First-principles data

Cr₂Pt₆B in Fm3̄m by r2SCAN → absorption of a small sphere in water (400 to 700 nm) 13 μm²/μm³, absorption of a small sphere in water (700 to 1350 nm) 4.5 μm²/μm³
CaPbCdO2I2 in Cm by r2SCAN → volume 25.0 Å³/atom
monoclinic neodymium aluminum borate in C2/c by HSE06 (remark: 4f levels left out) → computed band gap 6.90 eV
Ru₂CuAl₃ in Cmmm by HSE06 → density of states within about 0.2 eV of the Fermi level 0.210 states/eV per atom, shear modulus (Hill average) 115.7 GPa, Young's modulus (Hill average) 288.6 GPa, Poisson's ratio (Hill average) 0.247, longitudinal speed of sound in a polycrystal 6.848 km/s, transverse speed of sound in a polycrystal 3.969 km/s
CuAlSSe in I2₁2₁2₁ by PBEsol → volume 19.6 Å³/atom
CaBi₂O₆ (112̄1) surface in P3̄1m, top layer half a layer of Bi, then O, from the bulk band edges by r2SCAN → surface ionization energy 6.78 eV
Y₃SbP₂ in P3̄m1 by HSE06 → computed band gap 0.00 eV
AgSi₂BO₆ in C2/c by r2SCAN → highest phonon frequency 1228 cm-1, highest longitudinal phonon frequency at gamma 1228 cm-1, mean phonon frequency 537 cm-1, Debye temperature of the mean phonon frequency 1031 K, widest phonon gap 27 cm-1, zero point energy 99.9 meV/atom
Ba₂ZrSnO₆ in Fm3̄m, positive charge carriers (holes) by HSE06+SOC → Seebeck coefficient at 300 K (doping 1e+18 per cm³) 734 μV/K, Seebeck coefficient at 300 K (doping 1e+19 per cm³) 536 μV/K, Seebeck coefficient at 300 K (doping 1e+20 per cm³) 340 μV/K, Seebeck coefficient at 300 K (doping 1e+21 per cm³) 155 μV/K
Ca3Sc2Si3O12 in Ia-3d by r2SCAN+U ΔSCF, scaled to measurement → estimated energy of Ce³⁺'s lowest 4f-5d absorption 2.68 eV
TlAc₂PuO₈ in P2/m by r2SCAN → electrons per atom (filled shells, Ac 5f) 0.4, band centre from the valence band top (filled shells, Ac 5f) -2.05 eV, electrons per atom (filled shells, Pu 6d) 1.5, band centre from the valence band top (filled shells, Pu 6d) -3.37 eV, electrons per atom (filled shells, Pu 5f) 4.7, band centre from the valence band top (filled shells, Pu 5f) -1.79 eV
non-crystalline titanium bismuth oxide (Ti₀.₇₃Bi₀.₂₇O₁.₈₆₅) by r2SCAN+rVV10 (remark: a learned potential made the glass) → density 5.52 g/cm³
Sr₂CuS₃ in Immm by HSE12 → lowest optical phonon at the zone centre (negative if imaginary) 75.69 cm⁻¹
Ba₂Mn₂FeCoP₄ in C222 by PBEsol+DMFT → largest lasting moment of a d shell in the paramagnet 0.677 μB, largest instantaneous moment of a d shell 2.058 μB, mass enhancement of the quasiparticles 1.570
α-boron oxide by r2SCAN → formation energy -2.54 eV/atom; vs observed: formation enthalpy = -1272.8 kJ/mol (α (hexagonal), single crystal)
Rb₃LiTl₂I₆ in C2/m by r2SCAN+rVV10 → volume 42.5 Å³/atom
Ag2Sc2TiS6 in P-31m by HSE06+SOC → undoped Seebeck coefficient (a, 600 K) 292 μV/K, undoped Seebeck coefficient (a, 900 K) 209 μV/K, undoped Seebeck coefficient (c, 600 K) 526 μV/K, undoped Seebeck coefficient (c, 900 K) 577 μV/K
Au₂HgGeTeSSe₂ in P1 by SG4 → hole mass (harmonic mean over directions) 0.281 m_e
AgScP2S6 in P-31c, O on S's site, in the growth that favours it most by r2SCAN+rVV10 with HSE06 band edges (remark: further charges may be stable) → formation energy with Fermi level at valence band top (charge 0) 0.62 eV, formation energy with Fermi level at valence band top (charge -2) 6.45 eV
CaCu₂S₂ in P3̄m1, S monovacancy by r2SCAN with HSE06 band edges → transition level above valence band (+2/0) 0.52 eV, transition level below conduction band (+2/0) 1.90 eV, transition level above valence band (0/-1) 2.12 eV, transition level below conduction band (0/-1) 0.29 eV, transition level above valence band (-1/-2) 2.36 eV, transition level below conduction band (-1/-2) 0.06 eV
Ba₂MgFe₂B₂P₄O₁₈ in P1̄ by r2SCAN+U → quadrupole coupling size (B) 1.16 MHz, highest NQR line (B) 0.583 MHz
HfZr₉Al₂ in P4/mmm by r2SCAN → plasma frequency 2.89 eV, rms Fermi velocity 2.70 ×10⁵ m/s, resistivity times mean free path 16.9 ×10⁻¹⁶ Ω m², lowest plasma frequency 2.38 eV, highest plasma frequency 3.11 eV, resistivity times mean free path along best axis 14.4 ×10⁻¹⁶ Ω m²
silica in P6₃22, negative charge carriers (e⁻) by r2SCAN+SOC → Seebeck coefficient at 900 K (doping 1e+18 per cm³) -564 μV/K, Seebeck coefficient at 900 K (doping 1e+19 per cm³) -367 μV/K, Seebeck coefficient at 900 K (doping 1e+20 per cm³) -181 μV/K
Sr₂ZnS₃ in Pnma by a photovoltaic cell's simulation (drift-diffusion, with HSE06's gap and AMSET on r2SCAN's bands) → cell efficiency under the laser at 520 nm 0.00 %
TlSe₂F₉ in P1̄ by r2SCAN+rVV10 → electrons per atom (filled shells, F 2p) 5.4, band centre from the valence band top (filled shells, F 2p) -3.31 eV
Mo(110) on LaAlO3(11−20) (rhombohedral perovskite structure) by r2SCAN+rVV10 with HSE06 band edges → electron barrier 1.39 eV
La₂Y₃TaWO₁₂ (001) surface in C2 by r2SCAN (remark: may be polar) → surface energy 1.32 J/m2
BaOsGa₃ in Pm3̄m, 189Os Mössbauer spectroscopy by r2SCAN → isomer shift against a source of ¹⁸⁹Ir (Os) -0.08 mm/s, quadrupole coupling (Os) 0.00 mm/s
In₃Al₄P₇ in R3m by PBEsol → hole mass (harmonic mean over directions) 0.281 m_e
ThPd in Cmcm by r2SCAN → net magnetic moment 0.00 μB/atom
Ge₃Si in P4̄m2 by r2SCAN → distance to the next valence band 0.00 eV
TiV₂C₂ in R3̄m by AM05 → formation energy -0.67 eV/atom